monoclinic MgNi2P2O8 (C2/c, monoclinic) by HSE06 hybrid DFT => calculated least direct gap 4.78 eV
monoclinic Ag2NaK3P2 (Pm, monoclinic) by HSE06 hybrid DFT => calculated least direct gap 1.89 eV, calculated band gap with spin-orbit coupling 1.62 eV
tetragonal PdSrTe (I4_1md, tetragonal) by r²SCAN+rVV10 => calculated least direct gap 0.53 eV, calculated band gap with spin-orbit coupling 0.17 eV
rock-salt RbBr (Fm-3m, cubic) by rVV10 => calculated least direct gap 3.88 eV; vs lab value: band gap = 7.4 eV (rocksalt)
monoclinic FeSrLiF6 (P2_1/c, monoclinic) by HSE06 hybrid DFT => calculated least direct gap 5.38 eV
orthorhombic CoDyO3 (Pnma, orthorhombic) by HSE06 hybrid DFT (remark: 4f levels left out) => calculated least direct gap 3.17 eV
monoclinic VPbBr4 (C2/m, monoclinic) by r²SCAN+U+rVV10 => calculated least direct gap 2.36 eV, calculated band gap with spin-orbit coupling 1.93 eV
triclinic HgAgLi2F8 (P-1, triclinic) by HSE06 hybrid DFT => calculated least direct gap 2.25 eV, calculated band gap with spin-orbit coupling 2.17 eV